Calculated properties

With DFT (r2SCAN), we obtain for the V 2p core level of Ru2VGa (Fm-3m) (reference: vanadium, in space group 229) a core-level binding energy referenced to the Fermi level of 513.76 eV, a core-level binding energy shift of 1.66 eV, an initial-state component of the XPS chemical shift of 1.66 eV and a screening correction to the initial-state core-level shift of 0.00 eV. Calculations on the Ti 2p core level of B33 TiNi (Cmcm) (reference: titanium, in space group 194) with DFT (r2SCAN) yield a core-level binding energy referenced to the Fermi level of 454.11 eV, a core-level binding energy shift of 0.31 eV, an initial-state component of the XPS chemical shift of 0.25 eV and a screening correction to the initial-state core-level shift of 0.06 eV. With DFT (r2SCAN), we obtain for the XPS C 1s signal of Ti₂CN (P4/mmm) (reference: graphite, in space group 194) a core-level binding energy referenced to the Fermi level of 281.88 eV, a core-level binding energy shift of -2.52 eV, an initial-state component of the XPS chemical shift of -1.16 eV and a screening correction to the initial-state core-level shift of -1.36 eV. Calculations on the XPS Mn 2p signal of L12-ordered Mn₃Ir (reference: ferromagnetic MnP, in space group 62) with DFT (r2SCAN) yield a core-level binding energy referenced to the Fermi level of 638.92 eV, a core-level binding energy shift of 0.22 eV, an initial-state component of the XPS chemical shift of -0.15 eV and a screening correction to the initial-state core-level shift of 0.37 eV.